Calculations on Sn₄CdPbS₂Te₄ [No. 8] with r²SCAN yield a lowest zone-center optical phonon frequency (negative if imaginary) of 30.77 cm⁻¹.

Calculations on In3Ga2AlP6 [P-4m2] with GFN1-xTB (tight binding) yield a volume of 23.9 Å3/atom.

With r2SCAN+rVV10 shifted to the HSE06 gap, we obtain for TlCuThTe₃ [No. 63] a calculated optical absorption onset relative to Eg of 0.31 eV, a direct absorption onset at α = 10 μm⁻¹ of 2.56 eV, a direct absorption coefficient at 589 nm of 2.1 per μm and a η_max of an ideal 0.5 μm thick solar cell (direct transitions only) of 20.9 %.

Calculations on Sc₂Pd₂Zn [No. 71] with r²SCAN yield an elastic constant C44 of 17.4 GPa, an elastic constant C55 of 25.7 GPa and an elastic constant C66 of 49.7 GPa.

With r2SCAN+rVV10, we obtain for Cs₂RuCl₅F [No. 107] an electric field gradient Vzz at Cs of -3.48 ×10²¹ V/m², a Cs quadrupolar asymmetry parameter ηQ of 0.98, a size of the Cs NMR quadrupolar coupling CQ of 0.289 MHz, a maximum cesium nuclear quadrupole resonance (NQR) frequency of 0.055 MHz, an electric field gradient Vzz at Ru of 18.3 ×10²¹ V/m² and a Ru quadrupolar asymmetry parameter ηQ of 0.00.

With r²SCAN, we obtain for In₁₅SnO₂₄ [No. 5] a bulk modulus B0 of 167 GPa.

With HSE, we obtain for a nitrogen-for-oxygen substitution (NO) in O-La glass (40 at.% La, balance O) (average over sites, Fermi level at the valence band maximum, referenced to the N₂ and O₂ molecules) (remark: this method failed its lab check; a learned potential made the glass) a defect formation enthalpy in charge state +1 of 2.93 eV, a defect formation enthalpy in charge state 0 of 5.55 eV and a defect formation enthalpy in charge state -1 of 7.57 eV.

Calculations on MgCuGe [P4/nmm] with r²SCAN yield an imaginary part of the dielectric constant due to interband transitions at 3 eV of 21 and an imaginary part of the dielectric constant due to interband transitions at 5 eV of 6.9.